crystal, space group, method, result
Mn3Cr3O8, C2/m, r²SCAN+U shifted to the HSE06 gap, calculated absorption onset energy minus bandgap 0.25 eV; photon energy at which the direct absorption coefficient reaches 10 μm⁻¹ 4.99 eV; α_dir(589 nm) 0.00 per μm; ideal solar cell efficiency for a 0.5 μm thick absorber with direct absorption only 6.6 %
SrPuO2Cl, P21/m, r²SCAN shifted to the HSE06 gap, calculated absorption onset energy minus bandgap 0.09 eV; photon energy at which the direct absorption coefficient reaches 10 μm⁻¹ 2.56 eV; α_dir(589 nm) 0.00 per μm; ideal solar cell efficiency for a 0.5 μm thick absorber with direct absorption only 15.2 %
La2TiP2N6, R-3m, r²SCAN shifted to the HSE06 gap, calculated absorption onset energy minus bandgap 0.62 eV; photon energy at which the direct absorption coefficient reaches 10 μm⁻¹ 3.27 eV; α_dir(589 nm) 0.00 per μm; ideal solar cell efficiency for a 0.5 μm thick absorber with direct absorption only 9.2 %
Mn3Sn2V(PO4)6, R3, r²SCAN+U shifted to the HSE06 gap, calculated absorption onset energy minus bandgap 0.01 eV; photon energy at which the direct absorption coefficient reaches 10 μm⁻¹ 2.33 eV; α_dir(589 nm) 0.00 per μm; ideal solar cell efficiency for a 0.5 μm thick absorber with direct absorption only 16.1 %
LaAgTe2, P21/c, r²SCAN+rVV10 shifted to the HSE06 gap, calculated absorption onset energy minus bandgap 0.11 eV; photon energy at which the direct absorption coefficient reaches 10 μm⁻¹ 2.29 eV; α_dir(589 nm) 4.0 per μm; ideal solar cell efficiency for a 0.5 μm thick absorber with direct absorption only 29.2 %
Ra2TiTaO6, I4/mmm, r²SCAN+U shifted to the HSE06 gap, calculated absorption onset energy minus bandgap 1.69 eV; photon energy at which the direct absorption coefficient reaches 10 μm⁻¹ 3.51 eV; α_dir(589 nm) 0.062 per μm; ideal solar cell efficiency for a 0.5 μm thick absorber with direct absorption only 2.1 %
AuCrSe4, P2/m, r²SCAN shifted to the HSE06 gap, calculated absorption onset energy minus bandgap 0.81 eV; photon energy at which the direct absorption coefficient reaches 10 μm⁻¹ 1.91 eV; α_dir(589 nm) 24 per μm; ideal solar cell efficiency for a 0.5 μm thick absorber with direct absorption only 9.3 %
Li2PuCl8, C2/m, r²SCAN+rVV10 shifted to the HSE06 gap, calculated absorption onset energy minus bandgap 0.03 eV; photon energy at which the direct absorption coefficient reaches 10 μm⁻¹ 3.81 eV; α_dir(589 nm) 0.00 per μm; ideal solar cell efficiency for a 0.5 μm thick absorber with direct absorption only 6.1 %
K4Ba2GeP4, Cc, r²SCAN+rVV10 shifted to the HSE06 gap, calculated absorption onset energy minus bandgap 0.19 eV; photon energy at which the direct absorption coefficient reaches 10 μm⁻¹ 2.36 eV; α_dir(589 nm) 7.8 per μm; ideal solar cell efficiency for a 0.5 μm thick absorber with direct absorption only 28.0 %
Li3V2(HPO4)2(PO4)2, P1, r²SCAN+U shifted to the HSE06 gap, calculated absorption onset energy minus bandgap 0.10 eV; photon energy at which the direct absorption coefficient reaches 10 μm⁻¹ 1.90 eV; ideal solar cell efficiency for a 0.5 μm thick absorber with direct absorption only 13.5 %
Bi4SnS7, Cm, r²SCAN+rVV10 shifted to the HSE06 gap, calculated absorption onset energy minus bandgap 0.09 eV; photon energy at which the direct absorption coefficient reaches 10 μm⁻¹ 1.30 eV; α_dir(589 nm) 31 per μm; ideal solar cell efficiency for a 0.5 μm thick absorber with direct absorption only 22.4 %
BaBiBSe4, P2_1/m, r²SCAN+rVV10 shifted to the HSE06 gap, calculated absorption onset energy minus bandgap 0.39 eV; photon energy at which the direct absorption coefficient reaches 10 μm⁻¹ 2.46 eV; α_dir(589 nm) 0.53 per μm; ideal solar cell efficiency for a 0.5 μm thick absorber with direct absorption only 17.2 %